{"formula": "tetragonal Mn₄GeBi", "sg": "P4/nmm", "xc": "r2SCAN", "net magnetic moment [μB per formula unit]": 0.27}
{"formula": "tetragonal Fe₂LaSrO₅", "sg": "P4/mmm", "xc": "HISS", "remark": "another spin order may be lower", "net magnetic moment [μB per formula unit]": 9.0}